Simulation summary

C10H4I2O3 (P-1, No. 2) was studied in r²SCAN+rVV10, where its stiffness matrix element C44 equals 10.9 GPa, its stiffness matrix element C55 equals 11.5 GPa, its stiffness matrix element C66 equals 5.2 GPa, its stiffness matrix element C14 equals 2.2 GPa, its stiffness matrix element C15 equals 0.0 GPa and its stiffness matrix element C16 equals 0.2 GPa.